First-principles data

According to r2SCAN+U, copper nickel iridium oxide (CuNi2IrO6) (R3) has a total magnetic moment per atom of 0.00 μB/atom. At the DFT (r2SCAN) level, potassium cerium nickel sulfide (KCeNiS3) (Cmcm) shows a total magnetic moment per atom of 0.17 μB/atom.